## yttrium platinum tin germanide Y2Pt4SnGe3 [P-4m2]
r2SCAN results
absorptive part of the interband relative permittivity at 3 eV: 11
absorptive part of the interband relative permittivity at 5 eV: 8.4